DFT results

Compound  Symmetry  Functional  Result
Cu2Ag2Au3  Cmmm  r2SCAN  resistivity × MFP, worst axis 12.3 ×10⁻¹⁶ Ω m²
La2PtAl3  P63/mmc, no. 194  r2SCAN  resistivity × MFP, worst axis 22.7 ×10⁻¹⁶ Ω m²
Pd8Cu2S  Immm, no. 71  r2SCAN  resistivity × MFP, worst axis 15.5 ×10⁻¹⁶ Ω m²
Sc3GaAl  Cmcm  r2SCAN  resistivity × MFP, worst axis 29.0 ×10⁻¹⁶ Ω m²; transport spin polarization 27 %
Y3Pt5Si  Imma, no. 74  r2SCAN  resistivity × MFP, worst axis 33.4 ×10⁻¹⁶ Ω m²
Y2CoRhGa  Imm2  r2SCAN  resistivity × MFP, worst axis 28.2 ×10⁻¹⁶ Ω m²; transport spin polarization 55 %
ScAu3Zn2  P-3m1, no. 164  r2SCAN  resistivity × MFP, worst axis 19.6 ×10⁻¹⁶ Ω m²
La3Ni7Ru2  R-3m, no. 166  r2SCAN  resistivity × MFP, worst axis 41.3 ×10⁻¹⁶ Ω m²
La6Os2PtBr3  C2/m, no. 12  r2SCAN+rVV10  resistivity × MFP, worst axis 262 ×10⁻¹⁶ Ω m²
Sr2Cu4GeAs3  P-4m2, no. 115  r2SCAN  resistivity × MFP, worst axis 43.1 ×10⁻¹⁶ Ω m²
Eu3NpO7  P-1, no. 2  r2SCAN  resistivity × MFP, worst axis 243 ×10⁻¹⁶ Ω m²; transport spin polarization 100 %
Cr2RhB2  Immm, no. 71  r2SCAN  resistivity × MFP, worst axis 24.3 ×10⁻¹⁶ Ω m²